{"compound": "CsCuO (110) on top of NaMgAs (001), lattice match 2", "method": "r2SCAN+rVV10 with HSE06 band edges", "valence band offset ΔE_v (positive if lower in NaMgAs) [eV]": -0.805, "conduction band offset ΔE_c (positive if lower in NaMgAs) [eV]": -0.373}
{"compound": "AgGaTe₂ (103) on top of BaTiSi₃O₉ (0001)", "method": "r2SCAN+rVV10 with HSE06 band edges", "valence band offset ΔE_v (positive if lower in BaTiSi₃O₉) [eV]": 3.16, "conduction band offset ΔE_c (positive if lower in BaTiSi₃O₉) [eV]": -0.846}
{"compound": "GeS (100) on top of LaP (100)", "method": "r2SCAN+rVV10 with HSE06 band edges", "valence band offset ΔE_v (positive if lower in LaP) [eV]": -0.290, "conduction band offset ΔE_c (positive if lower in LaP) [eV]": 1.32}
{"compound": "BaNb₂O₆ (010) on top of BaF₂ (110)", "method": "r2SCAN+rVV10 with HSE06 band edges", "valence band offset ΔE_v (positive if lower in BaF₂) [eV]": 2.10, "conduction band offset ΔE_c (positive if lower in BaF₂) [eV]": -2.39}
{"compound": "AgAlS₂ (101) on top of K₂MgH₄ (001)", "method": "r2SCAN+rVV10 with HSE06 band edges", "valence band offset ΔE_v (positive if lower in K₂MgH₄) [eV]": -0.13, "conduction band offset ΔE_c (positive if lower in K₂MgH₄) [eV]": -1.54}
{"compound": "P4mm BaTiO3(100) on Pm-3m KZnF3(100)", "method": "r2SCAN+rVV10 with HSE06 band edges", "valence band offset ΔE_v (positive if lower in KZnF₃) [eV]": 2.01, "conduction band offset ΔE_c (positive if lower in KZnF₃) [eV]": -1.08}
{"compound": "Pm-3m SrTiO3(110) on R-3m SnSb2Te4(0001)", "method": "r2SCAN+rVV10 with HSE06 band edges", "valence band offset ΔE_v (positive if lower in SnSb₂Te₄) [eV]": -2.69, "conduction band offset ΔE_c (positive if lower in SnSb₂Te₄) [eV]": 0.428}
{"compound": "Gd₂O₃ (110) on top of GdAlO₃ (001)", "method": "r2SCAN+rVV10 with HSE06 band edges", "remark": "4f levels left out", "valence band offset ΔE_v (positive if lower in GdAlO₃) [eV]": 0.18, "conduction band offset ΔE_c (positive if lower in GdAlO₃) [eV]": -1.26}
{"compound": "cubic CdS (100) on top of InP (100), lattice match 2", "method": "HSE06", "valence band offset ΔE_v (positive if lower in InP) [eV]": -0.63, "experiment": "the interface of InP with CdS: valence band offset 0.77 eV (in size, (100) face, crystalline CdS on InP(100), photoemission)"}
{"compound": "R-3m Sb2Te3(0001) on Fm-3m Rb2TeCl6(111)", "method": "r2SCAN+rVV10 with HSE06 band edges", "valence band offset ΔE_v (positive if lower in Rb₂TeCl₆) [eV]": 1.94, "conduction band offset ΔE_c (positive if lower in Rb₂TeCl₆) [eV]": -0.925}
{"compound": "F-43m GaSb(110) on Pn-3m Cu2O(110)", "method": "r2SCAN+rVV10 with HSE06 band edges", "valence band offset ΔE_v (positive if lower in Cu₂O) [eV]": 1.02, "conduction band offset ΔE_c (positive if lower in Cu₂O) [eV]": -0.315}
{"compound": "GaP (110) on top of AlInP₂ (112) [zincblende (110)], lattice match 2", "method": "HSE06", "remark": "not checked against measurements", "valence band offset ΔE_v (positive if lower in AlInP₂) [eV]": 0.09, "conduction band offset ΔE_c (positive if lower in AlInP₂) [eV]": 0.12}
{"compound": "Ac₂O₃ (0001) on top of InP (111)B", "method": "r2SCAN+rVV10 with HSE06 band edges", "valence band offset ΔE_v (positive if lower in InP) [eV]": -1.98, "conduction band offset ΔE_c (positive if lower in InP) [eV]": 1.52}
{"compound": "RbSmSe₂ (101̄4) on top of TiO₂ (100) (P4₂/mnm)", "method": "r2SCAN+rVV10 with HSE06 band edges", "remark": "4f levels left out", "valence band offset ΔE_v (positive if lower in TiO₂) [eV]": 2.19, "conduction band offset ΔE_c (positive if lower in TiO₂) [eV]": 1.33}
{"compound": "RbCl (100) on top of Li₂CN₂ (101)", "method": "r2SCAN+rVV10 with HSE06 band edges", "valence band offset ΔE_v (positive if lower in Li₂CN₂) [eV]": -2.11, "conduction band offset ΔE_c (positive if lower in Li₂CN₂) [eV]": -0.733}
{"compound": "P-3m1 SnS2(0001) on P63/mmc MoSe2(0001)", "method": "r2SCAN+rVV10 with HSE06 band edges", "valence band offset ΔE_v (positive if lower in MoSe₂) [eV]": -1.74, "conduction band offset ΔE_c (positive if lower in MoSe₂) [eV]": -0.855}
{"compound": "Ag₂O₃ (110) on top of InSe (0001) (P6₃/mmc)", "method": "r2SCAN+rVV10 with HSE06 band edges", "valence band offset ΔE_v (positive if lower in InSe) [eV]": -0.38, "conduction band offset ΔE_c (positive if lower in InSe) [eV]": 0.20}
{"compound": "MnS (100) on top of SrMnO₃ (100)", "method": "r2SCAN+rVV10 with HSE06 band edges", "valence band offset ΔE_v (positive if lower in SrMnO₃) [eV]": 1.39, "conduction band offset ΔE_c (positive if lower in SrMnO₃) [eV]": 2.26}
{"compound": "CuInTe₂ (110) on top of InAs (110)", "method": "r2SCAN+rVV10 with HSE06 band edges", "valence band offset ΔE_v (positive if lower in InAs) [eV]": 0.18}
{"compound": "LiF (100) on top of CaS (100)", "method": "r2SCAN+rVV10 with HSE06 band edges", "valence band offset ΔE_v (positive if lower in CaS) [eV]": -5.01, "conduction band offset ΔE_c (positive if lower in CaS) [eV]": 3.44}
{"compound": "PdS (110) on top of Y₂SiO₅ (201̄)", "method": "r2SCAN+rVV10 with HSE06 band edges", "valence band offset ΔE_v (positive if lower in Y₂SiO₅) [eV]": 0.79, "conduction band offset ΔE_c (positive if lower in Y₂SiO₅) [eV]": -4.89}
{"compound": "SrBr₂ (110) on top of MgB₇ (011)", "method": "r2SCAN+rVV10 with HSE06 band edges", "valence band offset ΔE_v (positive if lower in MgB₇) [eV]": -1.82, "conduction band offset ΔE_c (positive if lower in MgB₇) [eV]": 1.53}
{"compound": "InGaSb₂ (112) [zincblende (110)] on top of AgGaTe₂ (110), lattice match 2", "method": "r2SCAN+rVV10 with HSE06 band edges", "remark": "not checked against measurements", "valence band offset ΔE_v (positive if lower in AgGaTe₂) [eV]": 0.58, "conduction band offset ΔE_c (positive if lower in AgGaTe₂) [eV]": -0.36}
{"compound": "F-43m CdS(100) on I-42d CuAlTe2(001), fit 3", "method": "r2SCAN+rVV10 with dielectric-dependent hybrid r2SCAN band edges", "remark": "not checked against measurements", "valence band offset ΔE_v (positive if lower in CuAlTe₂) [eV]": -1.83, "conduction band offset ΔE_c (positive if lower in CuAlTe₂) [eV]": -1.46}
{"compound": "AgGaS₂ (101) on top of SiGe (110)", "method": "r2SCAN+rVV10 with HSE06 band edges", "valence band offset ΔE_v (positive if lower in SiGe) [eV]": -1.14, "conduction band offset ΔE_c (positive if lower in SiGe) [eV]": 0.12}
{"compound": "BaSe (100) on top of CaWO₄ (001)", "method": "r2SCAN+rVV10 with HSE06 band edges", "valence band offset ΔE_v (positive if lower in CaWO₄) [eV]": 3.69, "conduction band offset ΔE_c (positive if lower in CaWO₄) [eV]": 0.778}
{"compound": "Ca₂Sn (001) on top of tetragonal ZrO₂ (001)", "method": "r2SCAN+rVV10 with HSE06 band edges", "valence band offset ΔE_v (positive if lower in ZrO₂) [eV]": 5.11, "conduction band offset ΔE_c (positive if lower in ZrO₂) [eV]": -0.205}
{"compound": "PtF₄ (100) on top of Sr₃V₂O₈ (0001)", "method": "r2SCAN+rVV10 with HSE06 band edges", "valence band offset ΔE_v (positive if lower in Sr₃V₂O₈) [eV]": -0.39, "conduction band offset ΔE_c (positive if lower in Sr₃V₂O₈) [eV]": -2.32}
{"compound": "P-4m2 AlGaAs2(112) [zincblende (110)] on P-4m2 AlInAs2(112) [zincblende (110)], fit 2", "method": "r2SCAN+rVV10 with HSE06 band edges", "remark": "not checked against measurements", "valence band offset ΔE_v (positive if lower in AlInAs₂) [eV]": -0.13, "conduction band offset ΔE_c (positive if lower in AlInAs₂) [eV]": 0.23}
{"compound": "P-1 HfZrO4(101) [baddeleyite (-101)] on I-42d CaGeN2(100)", "method": "r2SCAN+rVV10 with HSE06 band edges", "valence band offset ΔE_v (positive if lower in CaGeN₂) [eV]": -2.24, "conduction band offset ΔE_c (positive if lower in CaGeN₂) [eV]": -0.88}
{"compound": "AlGaAs₂ (100) [zincblende (110)] on top of AlInP₂ (100) [zincblende (110)]", "method": "r2SCAN+rVV10", "remark": "not checked against measurements", "valence band offset ΔE_v (positive if lower in AlInP₂) [eV]": 0.37, "conduction band offset ΔE_c (positive if lower in AlInP₂) [eV]": -0.06}
{"compound": "InGaN₂ (100) [wurtzite (11-20)] on top of rhombohedral BaTiO₃ (112̄0)", "method": "r2SCAN+rVV10 with HSE06 band edges", "valence band offset ΔE_v (positive if lower in BaTiO₃) [eV]": 1.84, "conduction band offset ΔE_c (positive if lower in BaTiO₃) [eV]": -0.232}